Q: What does MACE-MPA-0 (machine-learned potential) give for BaFe2S3 in Cmcm?
A: The unit cell volume is 490.7 Å³, the number of formula units Z is 4 and the volume per atom is 20.45 Å³.

Task: estimate the r2SCAN+U result for Mg8Mo16O31F in Cm.
Answer: unit cell volume 1362 Å³ and number of atoms in the cell 112

Q: What does DFT (PBEsol) give for Ca4MnHgO6 in C2/m?
A: The unit cell volume (Z = 2) is 314.4 Å³.

Q: What does SevenNet-0 (machine-learned potential) give for ZrMn2O6 in P-31m (remark: not the ground state)?
A: The unit cell volume (9 atoms) is 97.87 Å³.